First-principles data

| Crystal | Symmetry | System | Functional | Result |
|---|---|---|---|---|
| LaRhPd2Ga4 | R-3m | - | r²SCAN | Im ε_inter at ħω = 0.5 eV 32; Im ε_inter at ħω = 0.75 eV 53; Im ε_inter at ħω = 1 eV 43; Im ε_inter at ħω = 1.25 eV 20; Im ε_inter at ħω = 1.5 eV 19; Im ε_inter at ħω = 2 eV 14 |
| TaSiAs | P4/nmm | - | r²SCAN | ħω_p (intraband, unscreened) 2.84 eV; smallest principal Drude plasma energy ħω_p 2.70 eV; lowest bulk plasmon energy 21.50 eV; solar absorptance at zero transmittance 52 %; T_vis of a 10 nm film 22 %; spectral width of the indefinite-permittivity range 0.00 eV |
| CaIrIn4 | Pmma | (211) surface, top layer IrIn, then Ca | r²SCAN | surface energy σ 0.88 J/m² |
| EuIrGe3 | I4mm | - | HSE | orientation-averaged shear modulus G 46.7 GPa; polycrystalline elastic modulus E 121 GPa; isotropic transverse contraction ratio 0.295; single-crystal elastic constant C11 167 GPa; single-crystal elastic constant C12 49.2 GPa; single-crystal elastic constant C13 70.8 GPa |
| Cd6TiO8 | Fm-3m | - | LC-ωPBE | calculated energy gap 6.87 eV |
| C11H12ClNO3 | P-1 | - | r2SCAN+rVV10 | effective mass of electrons at an angle of 23° to [1−10] 5.2 mₑ; effective mass of electrons at an angle of 8° to [110] 9.1 mₑ; effective mass of electrons at an angle of 2° to the normal of the ab plane 21 mₑ |
| CuZnGaF6 | P-31c | - | r²SCAN | zz component of the F electric-field-gradient tensor in its principal axis system -8.72 ×10²¹ V/m²; F quadrupolar asymmetry parameter η_Q 0.64 |
| SrMgFe2 | I4/mmm | - | r²SCAN | ΔH_f 0.72 eV per atom |
| SrPd2B2C | I4/mmm | - | r²SCAN | zz component of the Sr electric-field-gradient tensor in its principal axis system 3.88 ×10²¹ V/m²; Sr quadrupolar asymmetry parameter η_Q 0.00; magnitude of e²qQ/h at the Sr site 28.6 MHz; position of the highest-frequency peak in the strontium NQR spectrum 4.77 MHz; zz component of the Pd electric-field-gradient tensor in its principal axis system 12.3 ×10²¹ V/m²; Pd quadrupolar asymmetry parameter η_Q 0.00 |
| ZrCoNiIn | F-43m | - | r²SCAN | elastic stiffness C11 224 GPa; elastic stiffness C12 107 GPa; elastic stiffness C44 100 GPa |
| CsRu(PO4)2 | P-3 | - | r²SCAN | energy above hull (E_hull) 0.0 meV per atom; atomization energy per atom 5.04 eV per atom; mass density 3.77 g cm⁻³ |
| LiCoIrSi | F-43m | 1 + 1 superlattice | GGA-PBEsol | polycrystalline transverse sound velocity 3.316 km s⁻¹; elastic-constant Debye temperature T_D 494.4 K |